According to r2SCAN+D3(BJ), orthorhombic CBr4N2S3 (Pna21) (at 2 GPa) (remark: without LO-TO splitting) has a highest zone-center phonon frequency of 1343 cm⁻¹.
At the EAM (force field) level, Co2Fe4Ni3 (C2/m) (remark: without LO-TO splitting) shows a highest zone-center phonon frequency of 267 cm⁻¹.
According to PBEsol+U, double perovskite La2NiRuO6 (remark: without LO-TO splitting) has a highest zone-center phonon frequency of 669 cm⁻¹.
At the HSE level, tetragonal CdHg2ZnTe4 (P-4m2) (-1% biaxial strain in the (110) plane) (remark: without LO-TO splitting) shows a highest zone-center phonon frequency of 174 cm⁻¹.